First-principles data

When Zr5As2Te4 [C2/m] is calculated with r²SCAN+rVV10, the elastic shear modulus is 42 GPa and the elastic modulus (E) is 107 GPa.